| compound | space group | case | theory | remark | result |
|---|---|---|---|---|---|
| In₂PtSr₂ | C2/m, #12 | - | r2SCAN | - | nearest neighbours (Pt–In) 2.73 Å; nearest neighbours (Sr–Pt) 3.29 Å |
| Ag₃F₇Ti | Cm, #8 | - | r²SCAN+D3(BJ)+SOC | - | mean electron mass 0.74 m_e |
| Al₆CrHf | P4/mmm, #123 | - | r2SCAN | - | plasma frequency 4.62 eV; rms Fermi velocity 7.02 ×10⁵ m/s; resistivity times mean free path 18.4 ×10⁻¹⁶ Ω m²; lowest plasma frequency 4.48 eV; highest plasma frequency 4.68 eV; resistivity times mean free path along best axis 18.2 ×10⁻¹⁶ Ω m² |
| AuNb₂Zr₂ | I4/mmm, #139 | - | r2SCAN | - | bulk modulus 142 GPa |
| film of rhodium (001) on calcium fluoride (111) (fluorite structure) | - | - | r²SCAN+rVV10 with HSE06 band edges | - | electron barrier 4.35 eV |
| LaO₆RuScTi | R3, #146 | - | r2SCAN | - | energy of formation -2.99 eV/atom |
| CuTlO2 | R-3m | - | PBEsol | - | density of states within about 0.2 eV of the Fermi level 0.676 states/eV per atom; mean Fermi velocity 1.516 10⁵ m/s |
| GaOZr₃ | Cmcm, #63 | - | r2SCAN | - | reflectance (450 nm) 48 %; reflectance (550 nm) 50 %; reflectance (633 nm) 47 %; reflectance (650 nm) 47 % |
| tetragonal Rb₂HgO₂ (110)/monoclinic niobium pentoxide (100) interface | - | - | r²SCAN+rVV10 | - | work of separation 1.23 J/m²; shortest distance across 2.18 Å; interface dipole -3.13 eV |
| Ba₄LiNb₂O₁₂Ta | I4/mmm, #139 | - | MACE-MPA-0 (machine-learned potential) | without LO-TO splitting | top optical phonon 741 cm-1 |
| NdZn₁₁ | I4₁/amd, #141 | - | r2SCAN | - | shear modulus 57.8 GPa; Young's modulus 144 GPa; Poisson ratio 0.25; density 7.72 g/cm³; hydrostatic bulk modulus 94.9 GPa; universal anisotropy index 0.04 |
| Ag3CuS2 | I41/a | electrons | r²SCAN + SOC | - | highest power factor over relaxation time (300 K) 10 ×10¹⁰ W/(m K² s); highest power factor over relaxation time (600 K) 27 ×10¹⁰ W/(m K² s); highest power factor over relaxation time (900 K) 46 ×10¹⁰ W/(m K² s) |